With r2SCAN+rVV10, we obtain for Cl6OsRb2 (#139) a cell volume of 474.5 Å³ and a number of formula units Z of 2.